Simulation summary

formula & symmetry & method & result \\
\hline
ZnPt$_2$ScSr & F222, #22 & HSE & unit cell volume 429.1 Å³; number of atoms in the cell 20; volume per atom 21.46 Å³ \\
AgTiLaN & Cmcm, #63 & SevenNet-l3i5 (machine-learned potential) & unit cell volume (16 atoms) 297.4 Å³ \\
InAlN2 & P3m1 & GGA-PBEsol & unit cell volume 206.5 Å³; number of atoms in the cell 16; volume per atom 12.91 Å³ \\
C12H13NO5 & P-1 & r2SCAN+rVV10 & unit cell volume (Z = 2) 553.7 Å³ \\
HgPb$_4$S$_5$ & R$\bar{3}$m, #166 & r²SCAN & unit cell volume (hexagonal axes) 763.1 Å³; number of atoms in the cell 30 \\
Zn2PI & P3m1 & GGA-PBEsol & unit cell volume (4 atoms) 100.5 Å³ \\
MnCdMgF$_6$ & P$\bar{3}$1c, #163 & r2SCAN+U & unit cell volume 227.7 Å³; number of formula units Z 2 \\
Pb$_3$Ge$_5$ & Pmm2, #25 & LDA & unit cell volume 217.9 Å³; number of formula units Z 1 \\
SnPb$_2$SrO & P4/mmm, #123 & MACE-MPA-0 (machine-learned potential) & unit cell volume (5 atoms) 129.4 Å³ \\
Pt$_3$Y$_2$Si & P2$_1$/m, #11 & r²SCAN & unit cell volume (12 atoms) 230.6 Å³; volume per atom 19.22 Å³ \\
AgCu$_3$SnMg & R3m, #160 & HSE12s & unit cell volume (hexagonal axes, Z = 3) 290.3 Å³ \\
Bi$_3$TeO$_9$B & P6$_3$, #173 & r²SCAN & unit cell volume (28 atoms) 393.4 Å³ \\
AgSc$_4$C$_2$I & P$\bar{6}$m2, #187 & GGA-PBEsol & unit cell volume 138.9 Å³; number of atoms in the cell 8 \\
Ti$_2$CF$_2$ MXene & - & r2SCAN+D3(BJ) & unit cell volume (5 atoms) 55.22 Å³ \\
Zn$_5$SeTe$_4$ & I$\bar{4}$, #82 & GGA-PBEsol & unit cell volume 534.1 Å³; number of formula units Z 2; volume per atom 26.71 Å³ \\
La$_2$Sr$_2$O$_5$ & Cmce, #64 & GGA-PBEsol & unit cell volume (Z = 4) 558.7 Å³ \\
Ag4MnSe4 & I-42m & r²SCAN & unit cell volume 405.0 Å³; number of formula units Z 2 \\
ZrAuInTe$_3$ & P2$_1$/m, #11 & GGA-PBEsol & unit cell volume (12 atoms) 330.8 Å³ \\
AgY & R$\bar{3}$m, #166 & PET-OMAD-S (machine-learned potential) & unit cell volume (hexagonal axes, Z = 3) 137.8 Å³ \\
Al$_2$GdSi$_2$ & P$\bar{3}$m1, #164 & r²SCAN & unit cell volume (5 atoms) 101.3 Å³ \\
Ga$_2$ScSr & Amm2, #38 & GGA-PBEsol & unit cell volume (8 atoms) 192.6 Å³; volume per atom 24.07 Å³ \\
Zn$_3$Cs$_2$N$_2$S & P$\bar{1}$, #2 & r²SCAN & unit cell volume (Z = 2) 402.6 Å³ \\
Cu$_5$Si$_2$S & P$\bar{1}$, #2 & r²SCAN & unit cell volume (Z = 10) 1150 Å³ \\
Co2WSiGe & Cmcm & WC & unit cell volume (Z = 4) 257.0 Å³ \\
MnAg$_2$GeSe$_4$ & I$\bar{4}$, #82 & r²SCAN & unit cell volume (Z = 2) 408.0 Å³ \\
C15 Co$_2$Sc & - & HSE06+D3 & unit cell volume (Z = 8) 337.7 Å³ \\
TaTiSi$_2$ & P4/mmm, #123 & LDA & unit cell volume (4 atoms) 57.85 Å³ \\
Nb$_4$CN$_3$ & Pm$\bar{3}$m, #221 & GGA-PBEsol & unit cell volume (Z = 1) 84.93 Å³; volume per atom 10.62 Å³ \\
AlTi$_4$N$_3$ MAX phase & - & GGA-PBEsol & unit cell volume 176.9 Å³; number of formula units Z 2; volume per atom 11.06 Å³ \\
W$_5$Ti & P$\bar{3}$m1, #164 & EAM (force field) & unit cell volume (Z = 1) 97.07 Å³ \\
Rb$_2$ZnSe$_2$O$_6$ & R$\bar{3}$m, #166 & r2SCAN+rVV10 & unit cell volume (hexagonal axes) 512.8 Å³; number of atoms in the cell 33; volume per atom 15.54 Å³ \\
LuCsI$_3$ & P6$_3$/mmc, #194 & HSE & unit cell volume (10 atoms) 441.1 Å³ \\